| compound | symmetry | method | calculated band gap Eg [eV] | measured |
|---|---|---|---|---|
| Cs2RuI6 | Fm-3m | r2SCAN-L | 0.00 | - |
| 2H-NbS2 | P6_3/mmc | rev-vdW-DF2 | 0.00 | band gap 0 eV (2H, a metal, no gap) |